DFT results

PBE+D3(BJ) gives an isolated sheet of BaSnF4 (P4/nmm) (thickness 1 layer) an energy of cleavage of 0.27 J/m^2.
PBE+D3(BJ) gives an isolated sheet of HfZr2Se6 (R-3) (2L) an energy of cleavage of 0.46 J/m^2.
r²SCAN+D3(BJ) predicts that an isolated sheet of SrBiS2F (P4/nmm) (thickness 1 layer) has an energy of cleavage of 0.58 J/m^2.
r²SCAN+D3(BJ) predicts that a sheet of Bi3SbSe3Te3 (Cm) (2 layers) has an energy of cleavage of 0.31 J/m^2.
PBE+D4 gives an isolated sheet of BiAlS3 (P3m1) (3L) an energy of cleavage of 0.41 J/m^2.
PET-OMat-S+D3(BJ) (machine-learned potential) gives an isolated sheet of Sb2Te3 (Pnma) (2L) an energy of cleavage of 0.53 J/m^2.
DFT-LDA gives an isolated sheet of HfSSe (P-3m1) (thickness 1 layer) an energy of cleavage of 0.21 J/m^2.
PBE+D3(BJ) gives a sheet of HfSnSe4 (P2/m) (2 layers) an energy of cleavage of 0.40 J/m^2.
rVV10 gives a sheet of WMoTe4 (Cm) (3 layers) an energy of cleavage of 0.46 J/m^2.
r²SCAN+D3(BJ) gives an isolated sheet of In4Se3S (Pm) (2L) an energy of cleavage of 0.26 J/m^2.
vdW-DF-cx gives an isolated sheet of Ge2SSe (P2_1/m) (3L) an energy of cleavage of 0.60 J/m^2.
PBE+D3(BJ) predicts that an isolated sheet of InScTe3 (Cm) (thickness 1 layer) has an energy of cleavage of 0.44 J/m^2.